According to LAK, InAlTe3 (Pm-3m) has a cell volume V (5 atoms) of 166.1 Å³ and a volume per atom of 33.21 Å³. According to r²SCAN, CdZnSeS (R3m, #160) has a cell volume V (hexagonal axes) of 287.5 Å³, a number of formula units Z of 3 and a volume per atom of 23.96 Å³. According to r²SCAN, MgCr3HfN5 (P-1) has a cell volume V of 193.8 Å³, a number of atoms in the cell of 20 and a volume per atom of 9.690 Å³. At the r²SCAN level, MoSi2-type Hf₂Cu (I4/mmm, #139) shows a cell volume V of 110.7 Å³ and a number of atoms in the cell of 6. At the PBE level, BaHBr (P4/nmm) shows a cell volume V (6 atoms) of 154.8 Å³. According to r²SCAN, Cs4BSe2I3 (P2/m) has a cell volume V (Z = 1) of 452.9 Å³. At the PET-OMat-S (machine-learned potential) level, LaZnAl (C2/m) shows a cell volume V (Z = 4) of 279.1 Å³. According to GFN1-xTB (tight binding), Ni₄Si₃Ge (Pm, #6) (remark: doubtful: it relaxed to a cell whose proportions differ from the given one's by over 8%) has a cell volume V (8 atoms) of 110.5 Å³. According to r²SCAN, bct elemental tin (I4/mmm, #139) has a cell volume V (2 atoms) of 54.10 Å³. According to WC, YPdIn (P-62m, #189) has a cell volume V (9 atoms) of 191.6 Å³. At the PET-OMat-S+D3(BJ) (machine-learned potential) level, NaTe (Pbam, #55) shows a cell volume V (8 atoms) of 219.8 Å³. According to PBE+U, Mn₄O₃F₉ (C2, #5) has a cell volume V of 392.3 Å³ and a number of formula units Z of 2.